Computed values

formula  space group  theory  volumetric mass density [g/cm^3]  formation energy ΔEcp relative to the most competing phases [meV atom⁻¹]  E_coh [eV per atom]
LiAlSiS4  C2221  r2SCAN+rVV10  2.15  52  4.32